cubic Mg3AuIn in Pm-3m was studied in DFT (r2SCAN), where its bulk modulus equals 61 GPa.
Within DFT (r2SCAN), cubic Co3Ge in Fm-3m is found to have an interband ε2 (0.5 eV) of 6.7, an interband ε2 (0.75 eV) of 7.7, an interband ε2 (1 eV) of 13, an interband ε2 (1.25 eV) of 6.4, an interband ε2 (1.5 eV) of 16 and an interband ε2 (2 eV) of 30.
Migration of the Li interstitial in antifluorite lithium oxide (ion charge: 1, path: the easiest) was studied in r2SCAN on a learned potential's paths, where its migration barrier equals 0.57 eV.
tetragonal Ga2HfF6 in P4_2/mnm was studied in r2SCAN+rVV10, where its formation energy equals -2.93 eV per atom.
Within r2SCAN with spin–orbit coupling, orthorhombic Ge2S3 in Pnma (remark: The undoped crystal's own electrons and holes change the coefficient by 10 μV/K or more up to 10¹⁹ per cm³ at 600 K and up to 10¹⁹ at 900 K, and the second set's often at heavier doping and lower temperature too. Those values, of which some even have their sign reversed, hang on the gap, and on giving electrons and holes the same relaxation time. r2SCAN usually makes a gap too narrow. HSE06 gives these bands a gap of 0.99 eV) is found to have a undoped Seebeck coefficient (300 K) of -75 μV/K, a undoped Seebeck coefficient (600 K) of -100 μV/K and a undoped Seebeck coefficient (900 K) of -93 μV/K.
Within DFT (r2SCAN), orthorhombic SrPtO3 in Imma (+2% biaxial strain in the (100) plane) is found to have a lowest optical phonon at the zone centre (negative if imaginary) of 103.7 cm⁻¹.
Within DFT (r2SCAN), tetragonal Ti4VCo5 in P4/mmm is found to have a plasma frequency of 3.78 eV, a rms Fermi velocity of 3.76 ×10⁵ m/s, a resistivity times mean free path of 13.7 ×10⁻¹⁶ Ω m², a lowest plasma frequency of 3.28 eV, a highest plasma frequency of 4.01 eV and a resistivity times mean free path along best axis of 12.5 ×10⁻¹⁶ Ω m².
Ta3MoN2 in P3m1 (-3% biaxial strain in the (0001) plane) was studied in HISS+SOC, where its volume equals 12.6 Å³ per atom.